## Ti2Co (I4/mcm)
EAM (force field) results
remark: doubtful: it relaxed to a cell whose proportions differ from the given one's by over 8%
unit cell volume: 186.9 Å³
number of atoms in the cell: 12

## Hg2PI (P-4m2, No. 115)
DFT (r2SCAN) results
volume of the conventional unit cell (Z = 1): 129.5 Å³
volume per atom: 32.37 Å³

## Zr2YKO6 (P4/mmm, No. 123)
DFT (r2SCAN) results
unit cell volume (Z = 1): 137.5 Å³
volume per atom: 13.75 Å³

## Pt5S4 (P2_1/c, No. 14)
DFT (r2SCAN) results
cell volume (Z = 2): 303.6 Å³

## ordered Ge0.5Si0.5O2 (Cmmm, No. 65)
vdW-DF results
unit cell volume: 110.3 Å³
number of atoms in the cell: 12

## Hf2NiN2 (I4/mmm, No. 139)
DFT (r2SCAN) results
volume of the unit cell: 116.8 Å³
number of atoms in the cell: 10
volume per atom: 11.68 Å³

## CoAgAl (P3m1)
DFT-PBEsol results
conventional cell volume (Z = 1): 41.67 Å³

## Zn2CdMg2S5 (I-4m2, No. 119)
hybrid DFT (HSE06) results
unit-cell volume: 441.8 Å³
number of atoms in the cell: 20